Computed values

We ran r²SCAN+rVV10 on C7H6N4Zn (C2/c) and found that its E_hull is 208 meV atom⁻¹, its E_coh is 4.94 eV per atom and its volumetric mass density is 1.67 g cm⁻³.
We ran r²SCAN on Na4ThMo4O16 (I41/a) and found that its E_hull is 0.0 meV atom⁻¹, its E_coh is 5.60 eV per atom, its volumetric mass density is 4.15 g cm⁻³ and its ΔHf (incl. SOC) is -2.469 eV per atom.
We ran r²SCAN+rVV10 on Cu2MnSnTeSe3 (Cm, monoclinic) and found that its E_hull is 41 meV atom⁻¹, its E_coh is 3.63 eV per atom, its volumetric mass density is 5.61 g cm⁻³ and its ΔHf (incl. SOC) is -0.404 eV per atom.
We ran r²SCAN+rVV10 on Sr11Cd6Sb12 (C2/m) and found that its E_hull is 0.0 meV atom⁻¹, its E_coh is 3.16 eV per atom, its volumetric mass density is 5.51 g cm⁻³ and its ΔHf (incl. SOC) is -0.991 eV per atom.